First-principles data

crystal & space group & case & method & Seebeck coefficient at 900 K (doping 1e+18 per cm³) [μV/K] & Seebeck coefficient at 900 K (doping 1e+19 per cm³) [μV/K] & Seebeck coefficient at 900 K (doping 1e+20 per cm³) [μV/K] & Seebeck coefficient at 900 K (doping 1e+21 per cm³) [μV/K] \\
\hline
AgAsS & Pnma & hole carriers & HSE06 with spin–orbit coupling & 24 & 324 & 191 & 103 \\
ordered Mg$_{0.5}$Zn$_{0.5}$Se & R3m & hole carriers & r2SCAN with spin–orbit coupling & 713 & 515 & 321 & 153 \\